Calculations on tantalum vanadium oxide (Ta2VO6) [P4_2/mnm] with r2SCAN+U yield an energy by which the lowest altermagnetic ordering is favored over its best non-AM competitor of -6.8 meV per magnetic atom.

With DFT (r2SCAN), we obtain for KYMnWO6 [P21] an energy by which the lowest altermagnetic ordering is favored over its best non-AM competitor of -3.9 meV per magnetic atom.